Calculated properties

| Crystal | Theory | Remark | Result |
|---|---|---|---|
| F-43m GaP(100) on I41/amd TiO2(112) | r2SCAN+rVV10 with HSE06 band edges | - | valence offset (film less substrate) 2.57 eV; conduction offset (film less substrate) 1.19 eV |
| Pnma Sb2Se3(100)/P4mm BaTiO3(100) heterojunction | r2SCAN+rVV10 with HSE06 band edges | - | valence offset (film less substrate) 1.50 eV; conduction offset (film less substrate) -0.448 eV |
| Cc Cu2GeS3(010)/P-43m Cu3VS4(110) heterojunction | r2SCAN+rVV10 with HSE06 band edges | - | valence offset (film less substrate) -0.0319 eV; conduction offset (film less substrate) -0.804 eV |
| P3221 SiO2(10-10)/C2/c Nb2O5(100) heterojunction | r2SCAN+rVV10 with HSE06 band edges | - | valence offset (film less substrate) -1.07 eV; conduction offset (film less substrate) 2.68 eV |
| I-42d CuAlTe2(110) on Pm-3m SrZrO3(110) | r2SCAN+rVV10 with HSE06 band edges | - | valence offset (film less substrate) 3.16 eV; conduction offset (film less substrate) 0.43 eV |
| P42/mnm TiO2(100)/P213 FeSi(100) heterojunction | r2SCAN+rVV10 with HSE06 band edges | - | valence offset (film less substrate) -2.37 eV; conduction offset (film less substrate) -0.45 eV |
| I-42d CuAlSe2(101) on C2/m Ga2O3(100) | r2SCAN+rVV10 with HSE06 band edges | - | valence offset (film less substrate) 3.35 eV; conduction offset (film less substrate) 1.49 eV |
| Fm-3m Rb2Se(111)/Pm-3m BaSnO3(100) heterojunction | r2SCAN+rVV10 with HSE06 band edges | - | valence offset (film less substrate) 1.65 eV; conduction offset (film less substrate) 1.70 eV |
| I41/a CaMoO4(001)/Pbca HfO2(010) heterojunction | r2SCAN+rVV10 with HSE06 band edges | - | valence offset (film less substrate) -0.626 eV; conduction offset (film less substrate) -1.82 eV |
| I4mm Pb2ZrTiO6(100) [perovskite (110)]/F-43m BAs(110) heterojunction | r2SCAN+rVV10 with HSE06 band edges | - | valence offset (film less substrate) -2.57 eV |
| Fm-3m NaCl(100)/I4/mmm K2HgO2(001) heterojunction | r2SCAN+rVV10 with HSE06 band edges | - | valence offset (film less substrate) -1.66 eV; conduction offset (film less substrate) 1.74 eV |
| I-42d CdSnP2(110)/I-42d CdSnAs2(110) heterojunction | r2SCAN+rVV10 with HSE06 band edges | not checked against measurements | valence offset (film less substrate) -0.44 eV; conduction offset (film less substrate) 0.57 eV |